Computed values

## Cu2ThTi2O7 (C2/m)
HSE06 results
calculated energy band gap: 2.03 eV

## Sr2MgZrS5 (Cmc21)
r²SCAN results
maximum Pockels coefficient r_max: 4.93 pm/V
largest product of the cubed refractive index and the Pockels coefficient: 62.8 pm/V
maximum n³r/ε with ε along the applied field: 2.15 pm/V

## TbBi2O4Cl (P4/mmm)
r²SCAN results
static ε_r: 24.8

## Ba6Y2W3O18 (R-3m)
r²SCAN results
Froehlich coupling parameter of the electron polaron: 5.41
averaged LO-phonon energy E_LO: 58 meV

## Sc3PdSe (Cmcm)
r²SCAN results
V_zz(Se): 1.52 ×10²¹ V/m²
Se-site field-gradient asymmetry parameter: 0.28

## Cs3KCd2F9 (P-3m1)
r²SCAN results
avg. spin mag. moment per Cd (own + induced): 0.18 μ_B

## In2TeSe (P3m1), P3m1 order with 0% unlike pairs
RPA@r2SCAN results
energy difference ΔE with respect to the P-6m2 arrangement having 33% dissimilar-atom pairs: -0.287 meV atom⁻¹

## ScP on GaAs(110)
r²SCAN results
specific interface energy γ_i: 0.52 J/m^2

## W2IrRu (Cmmm)
HISS results
remark: doubtful
mean carrier speed at the Fermi energy: 7.288 10⁵ m/s

## BiScSe (P4/nmm)
r2SCAN+rVV10 results
cell volume per atom: 25.2 A^3/atom

## amorphous Si–Y–O–N (27.8 at.% Si, 11.4 at.% Y, 37.1 at.% O and 23.7 at.% N)
r2SCAN+rVV10 results
remark: a learned potential made the glass
⟨Z*⟩ of N: -2.34 e
⟨Z*⟩ of O: -2.03 e
⟨Z*⟩ of Si: 3.19 e
⟨Z*⟩ of Y: 3.70 e

## AuAg (P21/m)
EAM (force field) results
cell volume per atom: 16.9 A^3/atom